Computed values

crystal  space group  system  functional  remark  result  observed
Y3RhIr2In3  P-62m  -  DFT (r2SCAN)  -  permittivity at 633 nm (ε1) 0.04; permittivity at 633 nm (ε2) 13  -
Cr3Pt  Pm-3m  -  DFT (LDA)  -  energy of formation 0.03 eV/atom  -
HfSiO4  I41/amd  -0.5% biaxial strain in the (001) plane  hybrid DFT (HSE06)  -  calculated band gap 7.28 eV  unstrained HfSiO4 (amorphous): band gap 6.0 eV
Li₄Pu₃SbS₈  R3̄m, no. 166  -  DFT (r2SCAN)  -  magnetisation 0.51 T  -
non-crystalline Mg₀.₇Cu₀.₂₈₅Au₀.₀₁₅  -  -  DFT (r2SCAN)  a learned potential made the glass  harmonic heat capacity (100 K) 0.389 J/(g K); harmonic heat capacity (150 K) 0.504 J/(g K); harmonic heat capacity (200 K) 0.561 J/(g K); harmonic heat capacity (250 K) 0.592 J/(g K); harmonic heat capacity (300 K) 0.610 J/(g K); harmonic heat capacity (400 K) 0.629 J/(g K)  -
BiInO₃  Pnma, no. 62  (0 1 0) surface plane, half a layer of BiO termination above O, from the bulk band edges  hybrid DFT (HSE06)  -  surface ionization energy 5.50 eV  -
MnPd₁₂In₃  P4/mmm, no. 123  -  DFT (r2SCAN)  -  net moment 0.00 μB/atom  -
Eu₄PdPt₃  Pmm2, no. 25  -  DFT (r2SCAN)  -  electrons per atom (filled shells, Pt 5d) 9.1; band centre from the Fermi level (filled shells, Pt 5d) -2.84 eV  -
Al₂TaC₃  P3̄m1, no. 164  with the lattice vectors of Zr₂TaC₃  DFT-PBEsol  -  density of states within about 0.2 eV of the Fermi level 0.306 states/eV per atom  -
Hf₂NiPtCu₂Al₂  P4̄m2, no. 115  -  DFT (r2SCAN)  -  states at Fermi level with spin-orbit coupling 0.37 per eV per atom; cohesive energy with spin-orbit coupling 5.24 eV/atom  -
ScRu₃C  Pm3̄m, no. 221  -  DFT (r2SCAN)  -  absorption of a small sphere in water (400 to 700 nm) 5.8 μm²/μm³; absorption of a small sphere in water (700 to 1350 nm) 5.9 μm²/μm³  -
Ca₆Mg₂N  Fm3̄m, no. 225  -  DFT (r2SCAN)  -  plasma frequency 3.55 eV; rms Fermi velocity 4.90 ×10⁵ m/s; resistivity times mean free path 20.5 ×10⁻¹⁶ Ω m²; spin polarisation of current -25 %  -
In4Sn3O12  P1  -  DFT (r2SCAN)  -  bulk modulus 183 GPa  -
SrNiZn  P6̄m2, no. 187  -  DFT (r2SCAN)  -  bulk modulus 54 GPa  -
antarcticite (CaCl₂·6H₂O)  -  (101̄1) surface plane, H termination above H, O and H, from the bulk band edges  hybrid DFT (HSE06)  -  surface electron affinity 1.15 eV  -
C₅H₆O₄Zn  P2/c, no. 13  -  r2SCAN+rVV10  -  mean electron mass 3.40 m_e  -